| crystal | space group | theory | remark | result |
|---|---|---|---|---|
| MnPtCu | Pmm2 | r²SCAN | the magnetic order is undecided | magnetic moment 0.00 μB/formula unit |
| GaTi₄SbO₁₂ | P2/m | r2SCANh | - | total magnetization per formula unit 0.00 μB |
| Pb₂CuIn₃S₇ | Cm | r²SCAN | - | net magnetic moment 0.00 μB/formula unit |
| V3Ni7 | C2/m | r²SCAN | - | total magnetization per formula unit 3.04 μB |
| Ca₃Pd₂Zn₃ | Cmcm | r²SCAN | - | total spin moment 0.00 μB per formula unit |
| Zr₆Hg₆C₅ | P6̄m2 | r²SCAN | - | net moment per formula unit 0.00 μB |
| CaCr₂S₄ | Imma | r²SCAN | - | net magnetic moment 6.00 μB per formula unit |
| Th₆ScNi₃ | P6₃mc | LDA | - | magnetic moment per formula unit 0.00 μB |
| Ir₂GeSi | P2₁/m | r²SCAN | - | magnetic moment 0.00 μB per formula unit |
| Sc₂Ni₃Ga₅ | Cmc2₁ | r²SCAN | - | total magnetization per formula unit 0.00 μB |
| K₂(NO₃)(N₃) | Amm2 | r²SCAN | - | magnetic moment per formula unit 0.00 μB |
| RhCo₅Ni | R3m | r²SCAN | another spin order may be lower | total magnetization per formula unit 10.7 μB |